{"formula": "CsSb2S4", "sg": "P-1, #2", "xc": "a learned potential, harmonic, at constant volume, without any electrons' part, on a structure that the potential relaxed and DFT didn't", "lattice specific heat C_v at 298 K (harmonic phonons, ML potential) [J/(mol K)]": 162.4}
{"formula": "Ca2Y2O5", "sg": "Cmcm", "xc": "PET-MAD, harmonic, at constant volume, on a structure that the potential relaxed and DFT didn't", "lattice specific heat C_v at 298 K (harmonic phonons, ML potential) [J/(mol K)]": 186.3}
{"formula": "Nb4Si3", "sg": "C2/c", "xc": "PET-MAD, harmonic, at constant volume, on a structure that the potential relaxed and DFT didn't", "lattice specific heat C_v at 298 K (harmonic phonons, ML potential) [J/(mol K)]": 154.0}
{"formula": "Ni2WAl", "sg": "P-1, #2", "xc": "PET-MAD, harmonic, at constant volume, on a structure that the potential relaxed and DFT didn't", "lattice specific heat C_v at 298 K (harmonic phonons, ML potential) [J/(mol K)]": 91.2}